First-principles data

formula  space group  system  functional  result
orthorhombic C3H4AgN3  Pna21, #33  p-type carriers  HSE06 + SOC  thermoelectric power at 600 K and a carrier density of 1e+18 cm⁻³ 767 uV/K; thermoelectric power at 600 K and a carrier density of 1e+19 cm⁻³ 568 uV/K; thermoelectric power at 600 K and a carrier density of 1e+20 cm⁻³ 369 uV/K; thermoelectric power at 600 K and a carrier density of 1e+21 cm⁻³ 168 uV/K
monoclinic ordered In0.25Al0.75N  Cm, #8  electrons in the conduction band  HSE06 + SOC  thermoelectric power at 600 K and a carrier density of 1e+18 cm⁻³ -413 uV/K; thermoelectric power at 600 K and a carrier density of 1e+19 cm⁻³ -222 uV/K; thermoelectric power at 600 K and a carrier density of 1e+20 cm⁻³ -75 uV/K
tetragonal Pd5SeZn  P4/mmm, #123  p-type carriers  HSE06 + SOC  thermoelectric power at 600 K and a carrier density of 1e+18 cm⁻³ 24 uV/K; thermoelectric power at 600 K and a carrier density of 1e+19 cm⁻³ 24 uV/K; thermoelectric power at 600 K and a carrier density of 1e+20 cm⁻³ 24 uV/K; thermoelectric power at 600 K and a carrier density of 1e+21 cm⁻³ 24 uV/K
cubic FeSe2  -  electrons in the conduction band  HSE06 + SOC  thermoelectric power at 600 K and a carrier density of 1e+18 cm⁻³ -475 uV/K; thermoelectric power at 600 K and a carrier density of 1e+19 cm⁻³ -280 uV/K; thermoelectric power at 600 K and a carrier density of 1e+20 cm⁻³ -113 uV/K
trigonal BaO3Sr2  P-3m1, #164  p-type carriers  r²SCAN + SOC  thermoelectric power at 600 K and a carrier density of 1e+18 cm⁻³ 867 uV/K; thermoelectric power at 600 K and a carrier density of 1e+19 cm⁻³ 669 uV/K; thermoelectric power at 600 K and a carrier density of 1e+20 cm⁻³ 471 uV/K; thermoelectric power at 600 K and a carrier density of 1e+21 cm⁻³ 278 uV/K
monoclinic Bi2O10Te2W  C2/c, #15  p-type carriers  r²SCAN + SOC  thermoelectric power at 600 K and a carrier density of 1e+18 cm⁻³ 691 uV/K; thermoelectric power at 600 K and a carrier density of 1e+19 cm⁻³ 493 uV/K; thermoelectric power at 600 K and a carrier density of 1e+20 cm⁻³ 298 uV/K; thermoelectric power at 600 K and a carrier density of 1e+21 cm⁻³ 127 uV/K
triclinic Ge2H2Na2O8Sn  P-1, #2  electrons in the conduction band  HSE06 + SOC  thermoelectric power at 600 K and a carrier density of 1e+18 cm⁻³ -470 uV/K; thermoelectric power at 600 K and a carrier density of 1e+19 cm⁻³ -276 uV/K; thermoelectric power at 600 K and a carrier density of 1e+20 cm⁻³ -107 uV/K
orthorhombic AgBaSe2TeY  Cmcm, #63  electrons in the conduction band  HSE06 + SOC  thermoelectric power at 600 K and a carrier density of 1e+18 cm⁻³ -556 uV/K; thermoelectric power at 600 K and a carrier density of 1e+19 cm⁻³ -359 uV/K; thermoelectric power at 600 K and a carrier density of 1e+20 cm⁻³ -172 uV/K; thermoelectric power at 600 K and a carrier density of 1e+21 cm⁻³ -50 uV/K